DFT results

Crystal	Space group	Method	Result
K2PbNpS4	P2/m	r²SCAN+rVV10	average QTAIM atomic volume of K 21.2 Å^3; average QTAIM atomic volume of Pb 24.7 Å^3; average QTAIM atomic volume of Np 19.7 Å^3; average QTAIM atomic volume of S 32.6 Å^3
CuAg3Zn12	P4/mmm	DFT-r2SCAN	average QTAIM atomic volume of Cu 13.4 Å^3; average QTAIM atomic volume of Ag 17.6 Å^3; average QTAIM atomic volume of Zn 13.6 Å^3
C12H14MnN4O14	P-1	r²SCAN+U+rVV10	average QTAIM atomic volume of Mn 9.8 Å^3; average QTAIM atomic volume of C 8.3 Å^3; average QTAIM atomic volume of O 16.3 Å^3; average QTAIM atomic volume of N 8.1 Å^3; average QTAIM atomic volume of H 3.3 Å^3
LaAu2Al3	P6/mmm	DFT-r2SCAN	average QTAIM atomic volume of La 22.2 Å^3; average QTAIM atomic volume of Au 28.4 Å^3; average QTAIM atomic volume of Al 13.0 Å^3
V3WTe7Se	R3m	r²SCAN+rVV10	average QTAIM atomic volume of V 11.3 Å^3; average QTAIM atomic volume of W 16.9 Å^3; average QTAIM atomic volume of Te 32.0 Å^3; average QTAIM atomic volume of Se 27.8 Å^3
BaTaSbS6	P312	r²SCAN+rVV10	average QTAIM atomic volume of Ba 28.4 Å^3; average QTAIM atomic volume of Ta 11.9 Å^3; average QTAIM atomic volume of Sb 15.0 Å^3; average QTAIM atomic volume of S 31.2 Å^3
LiWF6	P-1	r²SCAN+U	average QTAIM atomic volume of Li 2.9 Å^3; average QTAIM atomic volume of W 9.4 Å^3; average QTAIM atomic volume of F 15.0 Å^3
Ni2BiTe	P-6m2	DFT-r2SCAN	average QTAIM atomic volume of Ni 13.0 Å^3; average QTAIM atomic volume of Bi 23.6 Å^3; average QTAIM atomic volume of Te 25.1 Å^3
C16H13N3O5	P21	r²SCAN+rVV10	average QTAIM atomic volume of C 9.8 Å^3; average QTAIM atomic volume of H 6.0 Å^3; average QTAIM atomic volume of O 16.2 Å^3; average QTAIM atomic volume of N 8.0 Å^3
Ag2ScTe3	C2/m	r²SCAN+rVV10	average QTAIM atomic volume of Ag 21.7 Å^3; average QTAIM atomic volume of Sc 11.8 Å^3; average QTAIM atomic volume of Te 36.4 Å^3
PaFeH6	R-3m	DFT-r2SCAN	average QTAIM atomic volume of Pa 18.3 Å^3; average QTAIM atomic volume of Fe 10.2 Å^3; average QTAIM atomic volume of H 5.0 Å^3
K2LiAsI6	R-3	r²SCAN+rVV10	average QTAIM atomic volume of K 24.1 Å^3; average QTAIM atomic volume of Li 4.2 Å^3; average QTAIM atomic volume of As 18.2 Å^3; average QTAIM atomic volume of I 49.5 Å^3
FrBi(SO4)2	R-3	DFT-r2SCAN	average QTAIM atomic volume of Fr 41.2 Å^3; average QTAIM atomic volume of Bi 17.8 Å^3; average QTAIM atomic volume of S 3.6 Å^3; average QTAIM atomic volume of O 17.2 Å^3
Na2SrZrF8	I-4	DFT-r2SCAN	average QTAIM atomic volume of Na 8.7 Å^3; average QTAIM atomic volume of Sr 16.3 Å^3; average QTAIM atomic volume of Zr 9.4 Å^3; average QTAIM atomic volume of F 15.4 Å^3
Sr2YUO6	P21/c	r²SCAN+U	average QTAIM atomic volume of Sr 17.0 Å^3; average QTAIM atomic volume of Y 12.3 Å^3; average QTAIM atomic volume of U 15.2 Å^3; average QTAIM atomic volume of O 15.3 Å^3
C3H4KN3O4	C2/m	r²SCAN+rVV10	average QTAIM atomic volume of K 19.2 Å^3; average QTAIM atomic volume of C 4.0 Å^3; average QTAIM atomic volume of O 17.5 Å^3; average QTAIM atomic volume of N 13.9 Å^3; average QTAIM atomic volume of H 2.0 Å^3